Q: What does r2SCAN+rVV10 give for hydrodresserite (BaAl2(CO3)2(OH)4·3H2O)?
A: The hole mass 17° off the a-axis is 5.4 m_0, the hole effective mass at 16° from the normal to the ab plane is 12 m_0 and the hole mass m_h at 9° off the b-axis is 35 m_0.

Task: estimate the r2SCAN+rVV10 result for Cl2I4NbRb2 [C2/m].
Answer: hole effective mass along b 2.7 m_0, hole effective mass at 18° from the c axis 18 m_0 and hole mass 18° off the bc-plane normal 44 m_0

Task: estimate the DFT-r2SCAN result for fersmite (CaNb2O6).
Answer: c-axis hole effective mass 2.1 m_0, hole effective mass along b 5.3 m_0 and hole effective mass along [100] 6.2 m_0

Q: What does r2SCAN+U+rVV10 give for Cl5Fr3Mn [I4/mcm]?
A: The basal-plane hole effective mass is 2.6 m_0 and the c-axis hole effective mass is 9.8 m_0.

Q: What does DFT-r2SCAN give for Ba2O7V2 [C2/m]?
A: The hole effective mass along b is 2.4 m_0, the hole effective mass at 11° from the c axis is 5.2 m_0 and the hole mass 11° off the bc-plane normal is 14 m_0.

Q: What does r2SCAN+rVV10 give for Cl6KLaRb2 [P2_1/c]?
A: The hole effective mass at 2° from the normal to the ab plane is 7.7 m_0, the hole effective mass along b is 23 m_0 and the hole mass 2° off the a-axis is 38 m_0.

Task: estimate the DFT-r2SCAN result for KLuS4Si [P2_1].
Answer: hole effective mass along b 1.2 m_0, hole mass along an axis tilted 12° from [10−1] 2.2 m_0 and hole mass along an axis tilted 6° from [101] 8.3 m_0

Q: What does r2SCAN+rVV10 give for ordered In0.25Ga0.75Te [P6_3mc]?
A: The basal-plane hole effective mass is 1.0 m_0 and the c-axis hole effective mass is 0.12 m_0.